| Formula | Space group | Theory | Result |
|---|---|---|---|
| BeZn2Se2Te | P3m1 | HSE06 hybrid DFT | conventional cell volume 137.2 Å³; number of atoms in the cell 6; volume per atom 22.87 Å³ |
| ordered GeSb₂S₀.₅Te₃.₅ | #6 | r²SCAN+rVV10 | conventional cell volume 421.9 Å³; number of atoms in the cell 14 |